| Compound | Symmetry | Method | Result |
|---|---|---|---|
| Ga7Zn5La | Imm2 | DFT (r2SCAN) | minimum Ga–Ga interatomic distance 2.62 angstrom; minimum Zn–Zn interatomic distance 2.64 angstrom; Zn–Ga nearest-neighbor distance 2.66 angstrom; La–Ga nearest-neighbor distance 3.17 angstrom |
| Al2Nb4C | Fd-3m | DFT (r2SCAN) | Nb–C nearest-neighbor distance 2.27 angstrom; Nb–Al nearest-neighbor distance 2.65 angstrom |
| AuAgTe2S2 | P2/c | r2SCAN+rVV10 | Au–S nearest-neighbor distance 2.40 angstrom; Te–S nearest-neighbor distance 2.45 angstrom; Ag–S nearest-neighbor distance 2.67 angstrom |
| strontium metavanadate | C222 | DFT (r2SCAN) | V–O nearest-neighbor distance 1.63 angstrom; Sr–O nearest-neighbor distance 2.55 angstrom |
| AlTiSi | Cmcm | DFT (r2SCAN) | minimum Si–Si interatomic distance 2.57 angstrom; minimum Al–Al interatomic distance 2.61 angstrom; Ti–Si nearest-neighbor distance 2.62 angstrom |
| Ta2Ni9Zn | P4/mmm | DFT (r2SCAN) | Ta–Ni nearest-neighbor distance 2.50 angstrom; minimum Ni–Ni interatomic distance 2.52 angstrom; Ni–Zn nearest-neighbor distance 2.52 angstrom |
| Cu2NiHf3 | Cmmm | DFT (r2SCAN) | Hf–Ni nearest-neighbor distance 2.71 angstrom; Hf–Cu nearest-neighbor distance 2.73 angstrom |
| RuLa6Ge2 | P-62m | DFT (r2SCAN) | La–Ru nearest-neighbor distance 2.95 angstrom; La–Ge nearest-neighbor distance 3.17 angstrom |
| thiospinel CoNi2S4 | - | DFT (r2SCAN) | Co–S nearest-neighbor distance 2.19 angstrom; Ni–S nearest-neighbor distance 2.30 angstrom |
| Ga4Ag3 | P-1 | DFT (r2SCAN) | minimum Ga–Ga interatomic distance 2.54 angstrom; Ag–Ga nearest-neighbor distance 2.68 angstrom |
| gold(III) bromide | P21/c | r2SCAN+rVV10 | Au–Br nearest-neighbor distance 2.42 angstrom |
| PdIrFe2 | Pmmm | DFT (r2SCAN) | Fe–Ir nearest-neighbor distance 2.60 angstrom; Fe–Pd nearest-neighbor distance 2.66 angstrom |
| MnAg2RbCl6 | P-1 | r2SCAN+U+rVV10 | Mn–Cl nearest-neighbor distance 2.50 angstrom; Ag–Cl nearest-neighbor distance 2.55 angstrom; Rb–Cl nearest-neighbor distance 3.26 angstrom |
| AcBrCl2 | Pm | r2SCAN+rVV10 | Ac–Cl nearest-neighbor distance 2.99 angstrom; Ac–Br nearest-neighbor distance 3.15 angstrom |
| MgN2Cl2 | C2/m | r2SCAN+rVV10 | minimum N–N interatomic distance 1.09 angstrom; Mg–Cl nearest-neighbor distance 2.50 angstrom |
| Cs3Y3PuS8 | R-3m | r2SCAN+rVV10 | Pu–S nearest-neighbor distance 2.71 angstrom; Y–S nearest-neighbor distance 2.75 angstrom; Cs–S nearest-neighbor distance 3.48 angstrom |
| WPb2Li2O6 | P-3 | r2SCAN+rVV10 | W–O nearest-neighbor distance 1.92 angstrom; Li–O nearest-neighbor distance 1.93 angstrom; Pb–O nearest-neighbor distance 2.20 angstrom |
| KAgHfSe2S | P21/m | r2SCAN+rVV10 | Hf–S nearest-neighbor distance 2.50 angstrom; Ag–Se nearest-neighbor distance 2.57 angstrom; Hf–Se nearest-neighbor distance 2.70 angstrom; K–Se nearest-neighbor distance 3.27 angstrom |
| Cu3NdBa2O6 | P4/mmm | r2SCAN+U | Cu–O nearest-neighbor distance 1.81 angstrom; Nd–O nearest-neighbor distance 2.48 angstrom; Ba–O nearest-neighbor distance 2.80 angstrom |
| Rb3U2O7 | Cmcm | r2SCAN+U | U–O nearest-neighbor distance 1.94 angstrom; Rb–O nearest-neighbor distance 2.86 angstrom |
| HoPt2Si | Pnma | DFT (r2SCAN) | Pt–Si nearest-neighbor distance 2.47 angstrom; Ho–Si nearest-neighbor distance 2.94 angstrom |
| Ca2Ru2B2C | C2/m | DFT (r2SCAN) | Ru–C nearest-neighbor distance 1.86 angstrom; Ru–B nearest-neighbor distance 2.07 angstrom; Ca–C nearest-neighbor distance 2.62 angstrom |
| Ni2FeB | Pnma | DFT (r2SCAN) | Ni–B nearest-neighbor distance 2.00 angstrom; Fe–B nearest-neighbor distance 2.10 angstrom |
| C12H10N2 | Pc | r2SCAN+rVV10 | C–H nearest-neighbor distance 1.08 angstrom; C–N nearest-neighbor distance 1.33 angstrom; minimum C–C interatomic distance 1.35 angstrom |